1. Ni2SiO5 (space group P-1): r2SCAN+U (remark: the magnetic order is undecided) maximum atomic magnetic moment μ_max 1.29 μ_B, saturation magnetic polarisation Js 0.26 T, spin polarization ratio at the Fermi energy (absolute value) 100 %, lowest energy among non-FM spin configurations, referenced to FM 1 meV per magnetic atom
2. Ba2MoO4 (space group I4/mmm, tetragonal): r2SCAN meta-GGA maximum atomic magnetic moment μ_max 0.91 μ_B, saturation magnetic polarisation Js 0.00 T, spin polarization ratio at the Fermi energy (absolute value) 0.00 %, lowest energy among non-FM spin configurations, referenced to FM -59 meV per magnetic atom
3. PtAlCrSe4 (space group P2_1/m, monoclinic): r2SCAN+rVV10 (remark: the magnetic order is undecided) maximum atomic magnetic moment μ_max 2.98 μ_B, saturation magnetic polarisation Js 0.23 T, lowest energy among non-FM spin configurations, referenced to FM 0.0 meV per magnetic atom
4. CaNiScO4 (space group P-1): r2SCAN+U (remark: the magnetic order is undecided) maximum atomic magnetic moment μ_max 1.62 μ_B, saturation magnetic polarisation Js 0.15 T, lowest energy among non-FM spin configurations, referenced to FM 0.0 meV per magnetic atom
5. Mn2Al2O7 (space group P2/m, monoclinic): r2SCAN meta-GGA (remark: the magnetic order is undecided) maximum atomic magnetic moment μ_max 2.47 μ_B, saturation magnetic polarisation Js 0.17 T, lowest energy among non-FM spin configurations, referenced to FM -22 meV per magnetic atom
6. CaRuO3 (space group Pnma): r2SCAN meta-GGA maximum atomic magnetic moment μ_max 1.13 μ_B, saturation magnetic polarisation Js 0.41 T, spin polarization ratio at the Fermi energy (absolute value) 100 %, lowest energy among non-FM spin configurations, referenced to FM 35 meV per magnetic atom
7. Ca12V7WO32 (space group P1, triclinic): PBE0 maximum atomic magnetic moment μ_max 0.69 μ_B, saturation magnetic polarisation Js 0.02 T
8. Cu2Ga2O5 (space group P-1, triclinic): r2SCAN meta-GGA maximum atomic magnetic moment μ_max 0.59 μ_B, saturation magnetic polarisation Js 0.00 T, lowest energy among non-FM spin configurations, referenced to FM -58 meV per magnetic atom
9. Co6InN3 (space group Cmmm): r2SCAN meta-GGA (remark: the magnetic order is undecided) maximum atomic magnetic moment μ_max 1.95 μ_B, saturation magnetic polarisation Js 0.72 T, spin polarization ratio at the Fermi energy (absolute value) 54 %, lowest energy among non-FM spin configurations, referenced to FM 0.0 meV per magnetic atom
10. ZnMn2WN4 (space group Pmn2_1, orthorhombic): HSE06 hybrid DFT maximum atomic magnetic moment μ_max 3.98 μ_B, saturation magnetic polarisation Js 0.00 T, lowest energy among non-FM spin configurations, referenced to FM -127 meV per magnetic atom
11. VW4C5 (space group P63/mmc): r2SCAN meta-GGA (remark: the magnetic order is undecided) maximum atomic magnetic moment μ_max 0.63 μ_B, saturation magnetic polarisation Js 0.00 T, spin polarization ratio at the Fermi energy (absolute value) 0.00 %, lowest energy among non-FM spin configurations, referenced to FM -1 meV per magnetic atom
12. MgFeO2 (space group P2_1/c, monoclinic): r2SCAN+U maximum atomic magnetic moment μ_max 3.38 μ_B, saturation magnetic polarisation Js 0.00 T, lowest energy among non-FM spin configurations, referenced to FM -44 meV per magnetic atom
13. Zr3Mo2Co2Si2 (space group P4/nmm, tetragonal): r2SCAN meta-GGA maximum atomic magnetic moment μ_max 1.11 μ_B, saturation magnetic polarisation Js 0.00 T, spin polarization ratio at the Fermi energy (absolute value) 0.00 %, lowest energy among non-FM spin configurations, referenced to FM -18 meV per magnetic atom
14. Y2RuO6 (space group P2/c, monoclinic): r2SCAN meta-GGA maximum atomic magnetic moment μ_max 0.92 μ_B, saturation magnetic polarisation Js 0.00 T, lowest energy among non-FM spin configurations, referenced to FM -13 meV per magnetic atom
15. Ti4MnNi3Pb2Sb2 (space group Cmm2, orthorhombic): GGA-PBEsol (remark: the magnetic order is undecided) maximum atomic magnetic moment μ_max 0.99 μ_B, saturation magnetic polarisation Js 0.00 T, spin polarization ratio at the Fermi energy (absolute value) 0.00 %, lowest energy among non-FM spin configurations, referenced to FM -3 meV per magnetic atom
16. monoclinic Gd2SiO5: r2SCAN meta-GGA (remark: the magnetic order is undecided) maximum atomic magnetic moment μ_max 6.87 μ_B, saturation magnetic polarisation Js 0.00 T, lowest energy among non-FM spin configurations, referenced to FM -2 meV per magnetic atom
17. Co7Ni8Ga (space group P4/mmm, tetragonal): r2SCAN meta-GGA maximum atomic magnetic moment μ_max 2.02 μ_B, spin polarization ratio at the Fermi energy (absolute value) 55 %, lowest energy among non-FM spin configurations, referenced to FM 12 meV per magnetic atom
18. Cu3FeRh4O9 (space group P-6m2, hexagonal): r2SCAN+U (remark: the magnetic order is undecided) maximum atomic magnetic moment μ_max 3.63 μ_B, saturation magnetic polarisation Js 0.00 T
19. CoNi3 (space group I4/mmm, tetragonal): r2SCAN meta-GGA maximum atomic magnetic moment μ_max 1.97 μ_B, saturation magnetic polarisation Js 1.10 T, spin polarization ratio at the Fermi energy (absolute value) 76 %, lowest energy among non-FM spin configurations, referenced to FM 93 meV per magnetic atom [lab value: CoNi3 (Fm-3m): ordered moment = 1.9 μB (for Co, neutron diffraction), saturation moment per atom = 0.9 μB (extrapolated to 0 K and infinite field, magnetic induction)]
20. cubic perovskite RbVF3: r2SCAN+U maximum atomic magnetic moment μ_max 2.28 μ_B, saturation magnetic polarisation Js 0.00 T, lowest energy among non-FM spin configurations, referenced to FM -32 meV per magnetic atom
21. La24Al7RhO48 (space group Cm, monoclinic): GGA-PBEsol (remark: the magnetic order is undecided) maximum atomic magnetic moment μ_max 0.86 μ_B, saturation magnetic polarisation Js 0.02 T, lowest energy among non-FM spin configurations, referenced to FM 0.0 meV per magnetic atom
22. Fe8Al (space group R-3, rhombohedral): r2SCAN meta-GGA maximum atomic magnetic moment μ_max 2.76 μ_B, saturation magnetic polarisation Js 2.20 T, spin polarization ratio at the Fermi energy (absolute value) 34 %, lowest energy among non-FM spin configurations, referenced to FM 253 meV per magnetic atom
23. FeMoF6 (space group P-3m1): r2SCAN+U maximum atomic magnetic moment μ_max 4.09 μ_B, saturation magnetic polarisation Js 0.06 T, lowest energy among non-FM spin configurations, referenced to FM -58 meV per magnetic atom
24. NbCoB (space group P-62m, hexagonal): r2SCAN meta-GGA maximum atomic magnetic moment μ_max 1.21 μ_B, saturation magnetic polarisation Js 0.00 T, spin polarization ratio at the Fermi energy (absolute value) 0.00 %, lowest energy among non-FM spin configurations, referenced to FM -25 meV per magnetic atom
25. SrY3Cu4O8 (space group R-3m, rhombohedral): r2SCAN meta-GGA maximum atomic magnetic moment μ_max 0.18 μ_B, saturation magnetic polarisation Js 0.05 T, spin polarization ratio at the Fermi energy (absolute value) 97 %, lowest energy among non-FM spin configurations, referenced to FM 4 meV per magnetic atom
26. CrCoGa (space group P-3m1, trigonal): r2SCAN meta-GGA maximum atomic magnetic moment μ_max 3.07 μ_B, saturation magnetic polarisation Js 0.13 T, spin polarization ratio at the Fermi energy (absolute value) 14 %, lowest energy among non-FM spin configurations, referenced to FM -219.2 meV per magnetic atom